DFT results

Na₂H₂S₃O₁₀F₂ (space group P1) was studied in r²SCAN+rVV10, where its net moment per formula unit equals 0.00 μB.

Pb₂CdF₆ (space group P6̄2m) was studied in PBE0, where its net moment per formula unit equals 0.00 μB.

Within r²SCAN+rVV10, Rb₂La₅In₂Te₆ (space group P3̄m1) is found to have a net moment per formula unit of 0.00 μB.

Within DFT-r2SCAN, lithium iron dioxide (space group P4₁2₁2) is found to have a net moment per formula unit of 0.00 μB.

PbNi₃O₆ (space group C2/m) was studied in r²SCAN+rVV10, where its net moment per formula unit equals 0.00 μB.

Within DFT-r2SCAN, CuZnBS₃ (space group C222₁) is found to have a net moment per formula unit of 0.00 μB.

Within DFT-r2SCAN, BaLaNiO₄ (space group Cmcm) (remark: another spin order may be lower) is found to have a net moment per formula unit of 1.00 μB.

Na₄NiSbO₆ (space group C2) was studied in r²SCAN+U (remark: the magnetic order is undecided), where its net moment per formula unit equals 1.00 μB.

Zr₆FeTe₂ (space group P6̄2m) was studied in DFT-r2SCAN, where its net moment per formula unit equals 1.32 μB.

Within r²SCAN+U, cobaltous chromate (space group Cmcm) is found to have a net moment per formula unit of 0.00 μB.

Fe2Co3Ge (space group P-3m1) was studied in DFT (LDA), where its net moment per formula unit equals 8.83 μB.

Within DFT-PBE, NiCr₂Te₄ (space group C2/m) (remark: other calculations of this phase find no net moment) is found to have a net moment per formula unit of 5.31 μB.

RbNpCuS₃ (space group Cmcm) was studied in DFT (LDA), where its net moment per formula unit equals 3.0 μB.

Mo₁₅Se₁₉ (space group P6₃/m) was studied in DFT-r2SCAN, where its net moment per formula unit equals 0.00 μB.

AgAlP₂Se₆ (space group P312) was studied in r²SCAN+rVV10, where its net moment per formula unit equals 0.00 μB.

Within DFT-r2SCAN, Tl2OsO6 (space group P42/mnm) is found to have a net moment per formula unit of 0.00 μB.